* tetragonal CaCu$_2$La$_2$O$_6$ (I4/mmm, No. 139): DFT-r2SCAN shortest Cu–O bond length 1.91 Å, shortest La–O bond length 2.33 Å, shortest Ca–O bond length 2.48 Å
* BaSrAuBi (F-43m): r²SCAN+rVV10 shortest Ba–Au bond length 3.51 Å, shortest Ba–Bi bond length 3.51 Å, shortest Sr–Au bond length 3.51 Å
* triclinic Ag$_4$Au$_7$Ge (P-1, No. 2): DFT-r2SCAN shortest Au–Ge bond length 2.57 Å, distance between nearest gold atoms 2.71 Å, distance between nearest silver atoms 2.83 Å, shortest Ag–Au bond length 2.83 Å
* orthorhombic CoK$_2$Se$_2$ (Ibam, No. 72): r²SCAN+rVV10 shortest Co–Se bond length 2.44 Å, shortest K–Se bond length 3.29 Å
* hexagonal HgMg$_3$ (P6$_3$/mmc, No. 194): DFT-r2SCAN shortest Mg–Hg bond length 2.78 Å
* triclinic C$_{21}$H$_{17}$ClFN$_3$O$_2$ (P1, No. 1): r²SCAN+rVV10 shortest C–Cl bond length 1.73 Å
* rhombohedral KO$_2$Pr (R-3m, No. 166): DFT-r2SCAN shortest Pr–O bond length 2.44 Å, shortest K–O bond length 2.85 Å
* hexagonal GaNNbTi (P-6m2, No. 187): DFT-r2SCAN shortest Ti–N bond length 2.06 Å, shortest Nb–N bond length 2.20 Å, shortest Ti–Ga bond length 2.77 Å, shortest Nb–Ga bond length 2.82 Å
* triclinic Cl$_2$PdS$_4$Se$_2$ (P-1, No. 2): r²SCAN+rVV10 distance between nearest sulfur atoms 2.03 Å, shortest Se–S bond length 2.26 Å, shortest Pd–Cl bond length 2.31 Å
* farringtonite Mg$_3$O$_8$P$_2$ (P2$_1$/c, No. 14): DFT-r2SCAN shortest P–O bond length 1.53 Å, shortest Mg–O bond length 1.97 Å
* tetragonal MnRh$_5$V$_4$ (P4/mmm, No. 123): DFT-r2SCAN shortest V–Rh bond length 2.57 Å, shortest Mn–Rh bond length 2.71 Å
* hexagonal AgAlZr (P-6m2, No. 187): DFT-r2SCAN shortest Ag–Al bond length 2.60 Å, shortest Zr–Al bond length 3.05 Å
* La2LuS3 (P-3m1): DFT-r2SCAN shortest Lu–S bond length 2.72 Å, shortest La–S bond length 2.90 Å
* monoclinic Au$_2$Ga$_8$Rh (C2/m, No. 12): DFT-r2SCAN shortest Rh–Ga bond length 2.49 Å, distance between nearest gallium atoms 2.50 Å, shortest Au–Ga bond length 2.64 Å
* orthorhombic MoS$_4$W (Cmm2, No. 35): r²SCAN+rVV10 shortest W–S bond length 2.40 Å, shortest Mo–S bond length 2.41 Å
* monoclinic ClMnO$_4$S (C2/c, No. 15): r²SCAN+U shortest S–O bond length 1.45 Å, shortest Mn–O bond length 1.90 Å, shortest Mn–Cl bond length 2.34 Å
* CeMn2Si2 (I4/mmm): DFT-r2SCAN distance between nearest silicon atoms 2.45 Å, shortest Mn–Si bond length 2.49 Å, shortest Ce–Si bond length 3.17 Å
* monoclinic C$_6$H$_2$N$_3$O$_7$Tl (P2$_1$/c, No. 14): r²SCAN+rVV10 shortest C–H bond length 1.08 Å, shortest O–N bond length 1.23 Å, shortest C–O bond length 1.24 Å, distance between nearest carbon atoms 1.37 Å, shortest Tl–O bond length 2.62 Å
* tetragonal Cl$_6$CuNiRb$_2$ (I4/mmm, No. 139): r²SCAN+U shortest Ni–Cl bond length 2.30 Å, shortest Cu–Cl bond length 2.31 Å, shortest Rb–Cl bond length 3.41 Å
* monoclinic HoN$_4$Tm$_2$Y (P2/m, No. 10): DFT-r2SCAN shortest Tm–N bond length 2.40 Å, shortest Ho–N bond length 2.42 Å, shortest Y–N bond length 2.43 Å
* In$_3$IBrCl (P2$_1$/m): r²SCAN+rVV10 shortest In–Cl bond length 2.77 Å, shortest In–Br bond length 3.01 Å, shortest In–I bond length 3.43 Å
* LaNi2BiSb (P4/nmm): DFT-r2SCAN shortest Ni–Sb bond length 2.49 Å, shortest Ni–Bi bond length 2.65 Å, shortest La–Ni bond length 3.24 Å
* monoclinic Ba$_2$CaF$_{14}$FeV$_2$ (C2/c, No. 15): r²SCAN+U shortest V–F bond length 1.90 Å, shortest Fe–F bond length 1.97 Å, shortest Ca–F bond length 2.24 Å, shortest Ba–F bond length 2.66 Å
* orthorhombic Cl$_3$La$_2$O$_4$Ta (Pmmn, No. 59): DFT-r2SCAN shortest Ta–O bond length 1.85 Å, shortest La–O bond length 2.29 Å, shortest La–Cl bond length 2.99 Å, shortest O–Cl bond length 3.06 Å